crystal; space group; functional; cohesive energy Ec including the spin-orbit interaction [eV per atom]; experimental value
Hf2N2S; P-3m1, trigonal; r2SCAN; 6.89; -
Ruddlesden–Popper Li2CaTa2O7; Pnma, orthorhombic; r2SCAN; 6.39; -
LiLaHf2N4; Cmcm, orthorhombic; r2SCAN; 6.32; -
CoTa2S6; C2/m, monoclinic; r2SCAN+rVV10; 5.26; -
TaNbO4; I41md; r2SCAN; 7.00; -
Li6WP4; P63mc, hexagonal; r2SCAN; 3.46; -
HfSi2O6; C2/c, monoclinic; r2SCAN; 6.85; -
potassium lutetium double tungstate (KLuW2O8); C2/c, monoclinic; r2SCAN; 6.33; -
platinum disulphide (PtS2); R-3m, rhombohedral; r2SCAN+rVV10; 4.34; PtS2 (P-3m1): cohesive energy 4.25 eV per atom (heats of formation)
HfP2S6; R3, rhombohedral; r2SCAN+rVV10; 4.31; -
Rh2HfAl; Fm-3m, cubic; r2SCAN; 6.11; -